Computed values

Crystal, Space group, Method, Result
Ag2LaRh, Cmcm, PBEsol, cell volume (16 atoms) 327.3 Å³; volume per atom 20.46 Å³
monoclinic NbTi3O8, C2/m, PBEsol, unit cell volume 257.0 Å³; number of atoms in the cell 24